{"formula": "strontium iron scandium oxide Sr2FeScO5", "sg": "Cmc2_1, No. 36", "xc": "r²SCAN+U", "cell volume (36 atoms) [Å³]": 482.0}
{"formula": "Nd14Ti15O39S12", "sg": "Cmm2, No. 35", "xc": "DFT (r2SCAN)", "unit cell volume (160 atoms) [Å³]": 2438, "volume per atom [Å³]": 15.24}
{"formula": "hafnium titanium oxide HfTiO4", "sg": "P-4m2, No. 115", "xc": "DFT-LDA", "unit cell volume [Å³]": 59.77, "number of atoms in the cell": 6, "volume per atom [Å³]": 9.962}
{"formula": "Bi4GeTe7", "sg": "P-3m1, No. 164", "xc": "rev-vdW-DF2", "cell volume [Å³]": 400.2, "number of formula units Z": 1}
{"formula": "Ca-Cu-Au compound CaCuAu4", "sg": "C2/m, No. 12", "xc": "DFT (r2SCAN)", "cell volume (24 atoms) [Å³]": 451.0}
{"formula": "Th-Pb compound ThPb", "sg": "P4/mmm, No. 123", "xc": "DFT (PBEsol)", "unit cell volume (Z = 1) [Å³]": 57.90}
{"formula": "Tm2O2S", "sg": "P-3m1, No. 164", "xc": "DFT (r2SCAN)", "conventional cell volume [Å³]": 77.70, "number of formula units Z": 1}
{"formula": "Pd-Pt-Zn compound PdPtZn", "sg": "Pm, No. 6", "xc": "DFT (r2SCAN)", "unit cell volume [Å³]": 86.46, "number of formula units Z": 2}